Computed values

tetragonal intermetallic IrRh4Al5 [P4/m] | PET-OMat-S (machine-learned potential) | unit cell volume (Z = 1) 135.5 Å³
monoclinic sodium barium copper arsenide (Na2BaCu2As2) [Pm] | r2SCAN meta-GGA | unit cell volume 184.2 Å³ | number of atoms in the cell 7
Sc6CN2 [C2/m] | vdW-DF3-opt1 | unit cell volume 288.3 Å³ | number of formula units Z 2
Mg3ZnY2Si4 [Fmmm] | HSE12 | unit cell volume 775.2 Å³ | number of formula units Z 4